Simulation summary

Q: What does r²SCAN give for Zr4TiCo in P4/mcc?
A: The ħω_p is 1.88 eV, the root-mean-square Fermi velocity is 1.73 ×10⁵ m/s, the interconnect figure of merit ρλ is 26.6 ×10⁻¹⁶ Ω m², the minimum plasma frequency is 1.77 eV, the largest principal plasma frequency is 2.08 eV and the resistivity scaling figure of merit ρλ for the best axis is 24.2 ×10⁻¹⁶ Ω m².